First-principles data

r²SCAN predicts that TlSiP (R3m) (on the lattice of AlSiP) has an average nearest-neighbor distance of 2.303 Å and an avg. NN distance at the Tl site (4 neighbors) of 2.430 Å.

r²SCAN gives NbWB₂ (Pmc2₁) a Vzz(Nb) of -1.43 ×10²¹ V/m², an EFG asymmetry (Nb) of 0.43, a Nb quadrupolar coupling constant CQ (absolute value) of 11.1 MHz, a frequency of the uppermost Nb NQR line of 1.82 MHz, a Vzz(W) of 4.54 ×10²¹ V/m² and an EFG asymmetry (W) of 0.72.

r2SCAN+rVV10 predicts that K₂PdI₂Br₂ (Pmm2) has a Vzz(I) of 60.0 ×10²¹ V/m², an EFG asymmetry (I) of 0.04, an I quadrupolar coupling constant CQ (absolute value) of 998 MHz, a frequency of the uppermost I NQR line of 299 MHz, a Vzz(Br) of 30.8 ×10²¹ V/m² and an EFG asymmetry (Br) of 0.15.

r²SCAN gives α-Sn₂P₂O₇ (P2₁/c) a ΔHf of -2.04 eV per atom.